Computed values

Crystal & Space group & Functional & Result \\
\hline
cubic PbF2 & Fm-3m & DFT-PBE & cell volume V (Z = 4) 214.9 Å³ \\
rhombohedral Hf2Zr2C3N & R-3m & PET-OMat-S (machine-learned potential) & conventional cell volume (hexagonal axes) 301.9 Å³; number of atoms in the cell 24 \\
monoclinic SrSnO & P2_1/m & DFT-r2SCAN & volume of the conventional unit cell 1852 Å³; number of formula units Z 26 \\
CuAgCdSnSe2Te2 & P1 & DFT-PBEsol & volume of the conventional unit cell (Z = 1) 224.8 Å³; volume per atom 28.10 Å³ \\
Ta8C7 & Fm-3m & DFT-r2SCAN & unit cell volume (Z = 4) 700.2 Å³ \\
tetragonal SrAu2Ge2 & I4/mmm & DFT-r2SCAN & volume of the conventional unit cell (Z = 2) 214.5 Å³ \\
SrAsF & Cmcm & r2SCAN+D3(BJ) & unit-cell volume 244.0 Å³; number of atoms in the cell 12 \\
monoclinic C7H16N2O4 & P2_1 & r2SCAN+rVV10 & cell volume (Z = 2) 470.4 Å³ \\
tetragonal V4WMn5 & P4/mmm & DFT-r2SCAN & unit cell volume 132.6 Å³; number of formula units Z 1 \\
tetragonal Sc6Ir3RhSn2 & I4mm & SevenNet-0 (machine-learned potential) & volume of the unit cell 456.4 Å³; number of formula units Z 2 \\
monoclinic Pt3Te2Se4 & C2/m & optB86b-vdW & cell volume V 399.8 Å³; number of formula units Z 2; volume per atom 22.21 Å³ \\
orthorhombic YAlGe & Cmcm & PET-OMAD-S (machine-learned potential) & conventional cell volume 237.6 Å³; number of atoms in the cell 12; volume per atom 19.80 Å³ \\